Simulation summary

| formula | symmetry | system | functional | result |
|---|---|---|---|---|
| FeAl5 | P-62m | spins alternating (0001) planes | r2SCAN | net magnetic moment 0.0 μB per atom |
| NiZn2In | Cmcm | - | r2SCAN | bulk modulus 88 GPa |
| Y2MgS4 | Cmc21 | - | r2SCAN | electron density of states mass 0.56 m_e; effective density of conduction states at 300 K 1e+19 per cm³; distance to the next conduction band 0.34 eV; hole mass 0.86 m_e; hole density of states mass 1.5 m_e; effective density of valence states at 300 K 4.6e+19 per cm³ |
| YbNi2Ge2 | I4/mmm | uniaxial strain ε = -1.5% along [001] | r2SCAN | density of states within about 0.2 eV of the Fermi level 0.584 states/eV per atom; energy relative to the unstrained cell 1.319 meV/atom; uniaxial stress, positive in tension -1.680 GPa |
| CrAl3 | C2/m | - | r2SCAN | bulk modulus 97 GPa |
| α-Li2O (111) on a hexagonal SrCuAs (0001) substrate | - | - | r2SCAN+rVV10 with HSE06 band edges | valence offset (film less substrate) -3.99 eV; conduction offset (film less substrate) 2.16 eV |
| Mg4Ga2Sn3 | P-1 | - | r2SCAN | field gradient Vzz (Ga) -3.78 ×10²¹ V/m²; field gradient's asymmetry (Ga) 0.48; quadrupole coupling size (Ga) 15.6 MHz; highest NQR line (Ga) 8.11 MHz |
| Na2Ru3O8 | C2/m | - | r2SCAN | mean electron effective mass 8.00 electron masses |
| Ga5N2As2Sb | R3m | - | PET-OMAD-S (machine-learned potential) | lowest optical phonon at the zone centre (negative if imaginary) 35.65 cm⁻¹ |
| BaMnBr4 | I41/amd | - | HSE06 | calculated band gap 5.3 eV |
| SiGe (100)–ErPt3 interface | - | - | r2SCAN | interface energy -0.08 J/m² |
| tetragonal Ta5Si3 (110)/loellingite FeAs2 (010) interface | - | - | r2SCAN+rVV10 | shortest distance across 2.43 Å; interface dipole -0.83 eV |